rhombohedral LaCuO3 (R-3c, #167), -0.5% biaxial strain in the (0001) plane; MACE-MPA-0 (machine-learned potential); E_strain 0.477 meV per atom; mean in-plane stress (negative in compression) -1.295 GPa
epsilon-cobalt monosilicide, +2% uniaxial strain along [111], other dimensions held; DFT (LDA); E_strain 5.151 meV per atom; stress along the uniaxial loading direction (positive for tension) 8.082 GPa
tetragonal Ti2Nb2MoNi (P4mm, #99), +3% biaxial strain in the (110) plane, other dimensions held; SevenNet-l3i5 (machine-learned potential); E_strain 27.89 meV per atom; mean in-plane stress (negative in compression) 8.714 GPa
tetragonal Mg3BN3 (magnesium boron nitride) (P4/mmm, #123), +1% biaxial strain in the (001) plane; MACE-MPA-0 (machine-learned potential); E_strain 1.325 meV per atom; mean in-plane stress (negative in compression) 1.927 GPa
monoclinic RhTeCl (C2/m, #12), +2.4% shear strain between [001] and [010]; SevenNet-l3i5+D3(BJ) (machine-learned potential); E_strain 1.201 meV per atom; shearing stress 0.713 GPa
α-lead dioxide (Pbcn, #60), +1.2% shear strain between [001] and [100]; PET-MAD-S 1.6 (machine-learned potential); E_strain 0.327 meV per atom; shearing stress 0.636 GPa
trigonal Ce2N2Se (P-3m1, #164), -1% biaxial strain in the (0001) plane; DFT-r2SCAN; E_strain 2.617 meV per atom; mean in-plane stress (negative in compression) -2.294 GPa
tetragonal CaTiIrAl (P4/nmm, #129), -1.5% biaxial strain in the (110) plane, other dimensions held; DFT-PBEsol; E_strain 6.716 meV per atom; mean in-plane stress (negative in compression) -4.068 GPa
MgZnO2 (P-4m2), +2% biaxial strain in the (001) plane, other dimensions held; PET-OMat-S (machine-learned potential); E_strain 7.672 meV per atom; mean in-plane stress (negative in compression) 4.788 GPa
trigonal Mg3Cd3Se5Te (P3m1, #156), -0.8% uniaxial strain along [0001]; DFT-PBEsol; E_strain 0.279 meV per atom; stress along the uniaxial loading direction (positive for tension) -0.392 GPa
rhombohedral NaAg2ScCl6 (R-3, #148), +1% uniaxial strain along [1-100]; PET-OMat-S+D3(BJ) (machine-learned potential); E_strain 0.203 meV per atom; stress along the uniaxial loading direction (positive for tension) 0.275 GPa
trigonal La2STeH2 (P-3m1, #164), +3% uniaxial strain along [1-100], other dimensions held; DFT-PBEsol; E_strain 7.664 meV per atom; stress along the uniaxial loading direction (positive for tension) 4.073 GPa
Bi2S3 (Pccn), +2.4% biaxial strain in the (001) plane, other dimensions held; DFT-r2SCAN; E_strain 3.806 meV per atom; mean in-plane stress (negative in compression) 0.849 GPa
beta-cristobalite SiO2 (I-42d), +4.5% biaxial strain in the (110) plane, other dimensions held; non-SCC DFTB (tight binding); E_strain 18.21 meV per atom; mean in-plane stress (negative in compression) 4.370 GPa
15R-zinc sulfide, +3.6% uniaxial strain along [11-20]; MACE-MPA-0 (machine-learned potential); E_strain 6.506 meV per atom; stress along the uniaxial loading direction (positive for tension) 2.835 GPa
tetragonal AlBN2 (P-4m2, #115), +3% biaxial strain in the (110) plane; PET-OMat-S (machine-learned potential); E_strain 20.66 meV per atom; mean in-plane stress (negative in compression) 12.95 GPa
α-cesium lead bromide, -4.5% uniaxial strain along [001], other dimensions held; PET-OMAD-S (machine-learned potential); E_strain 15.51 meV per atom; stress along the uniaxial loading direction (positive for tension) -2.983 GPa
monoclinic Mg3Zn2O5 (C2/m, #12), +1.5% biaxial strain in the (010) plane; DFT-PBEsol; E_strain 4.579 meV per atom; mean in-plane stress (negative in compression) 5.055 GPa
trigonal Hg2Mg4SeTe5 (P3m1, #156), -0.8% uniaxial strain along [11-20]; DFT-PBEsol; E_strain 0.184 meV per atom; stress along the uniaxial loading direction (positive for tension) -0.241 GPa
rhombohedral antimony, +1.5% shear strain between [11-20] and [0001]; optB88-vdW; E_strain 0.595 meV per atom; shearing stress 0.413 GPa
Ti5C2N3 (Immm), +1.5% biaxial strain in the (001) plane; SevenNet-0 (machine-learned potential); E_strain 7.095 meV per atom; mean in-plane stress (negative in compression) 7.571 GPa
post-perovskite Fe2O3 (Cmcm), -1.2% biaxial strain in the (010) plane; DFT-PBEsol (remark: doubtful); E_strain 2.906 meV per atom; mean in-plane stress (negative in compression) -4.442 GPa
rhombohedral potassium niobate (R3m, #160), +4.5% uniaxial strain along [11-20], other dimensions held; DFT (LDA) (remark: doubtful); E_strain 17.80 meV per atom; stress along the uniaxial loading direction (positive for tension) 10.16 GPa
V3PtB4 (Pmmm), -3% biaxial strain in the (001) plane; PET-OMAD-S (machine-learned potential); E_strain 19.92 meV per atom; mean in-plane stress (negative in compression) -11.79 GPa
SrCu4Sn2 (I4/mcm), +2.4% biaxial strain in the (001) plane, other dimensions held; DFT-PBEsol (remark: doubtful); E_strain 10.99 meV per atom
monoclinic Pb2O3 (lead sesquioxide) (P2_1/c, #14), +3% uniaxial strain along [100]; SevenNet-l3i5 (machine-learned potential); E_strain 4.299 meV per atom; stress along the uniaxial loading direction (positive for tension) 2.773 GPa
CrS (P63/mmc), +2.4% biaxial strain in the (0001) plane; MACE-MPA-0 (machine-learned potential); E_strain 7.334 meV per atom; mean in-plane stress (negative in compression) 2.825 GPa
rhombohedral Rb2CaSe2O8 (R-3m, #166), -2.25% biaxial strain in the (0001) plane, other dimensions held; PET-OMat-S (machine-learned potential); E_strain 5.001 meV per atom; mean in-plane stress (negative in compression) -2.301 GPa
hafnon (hafnium silicate), -1% uniaxial strain along [110]; DFT-PBEsol; E_strain 0.539 meV per atom; stress along the uniaxial loading direction (positive for tension) -1.595 GPa
kesterite CZTSe, +1% biaxial strain in the (001) plane; PET-MAD-S 1.6 (machine-learned potential); E_strain 0.909 meV per atom; mean in-plane stress (negative in compression) 0.622 GPa
tetragonal Mg3La4Ge (P4/mmm, #123), +1% biaxial strain in the (110) plane; PET-OMAD-S (machine-learned potential); E_strain 1.290 meV per atom; mean in-plane stress (negative in compression) 0.716 GPa
triclinic C18H10Cl2O2S2 (P-1, #2), +0.75% uniaxial strain along [100]; r2SCAN+D3(BJ); E_strain 0.020 meV per atom; stress along the uniaxial loading direction (positive for tension) 0.080 GPa